crystal & symmetry & theory & result \\
\hline
NdLuO2Se & Pnnm & r2SCAN & ρ_calc 7.95 g cm⁻³; energy relative to the most stable decomposition products 31 meV per atom \\
As3Cd4Na & No. 166 & r2SCAN & ρ_calc 5.89 g cm⁻³; energy relative to the most stable decomposition products -9 meV per atom; energy of cohesion 2.06 eV/atom; Fermi-level density of states 0.00 per eV per atom \\